DFT results

With hybrid DFT (HSE06), we obtain for CdGePAs (space group #1) a volume of the unit cell of 381.4 Å³ and a number of formula units Z of 4.